{"compound": "Si2N2O", "space_group": "Cmc21", "method": "DFT (PBEsol)", "minimum optical phonon frequency ω_min at the Γ point (imaginary modes negative) [cm^-1]": 175.5, "lattice thermal conductivity at room temperature, averaged over x, y and z [W/m·K]": 76.65, "mean phonon thermal conductivity κ_ph at room temperature, excluding phonon-isotope scattering [W/m·K]": 77.80}
{"compound": "tetragonal PdO", "space_group": "P42/mmc", "method": "DFT (PBE)", "minimum optical phonon frequency ω_min at the Γ point (imaginary modes negative) [cm^-1]": 148.2}